According to PBEsol+SOC, BaNiP2V [I-4m2] has a magnetic moment per formula unit of 0.95 μB.
At the r2SCAN level, O8PSiYZr [I-4m2] shows a magnetic moment per formula unit of 0.00 μB.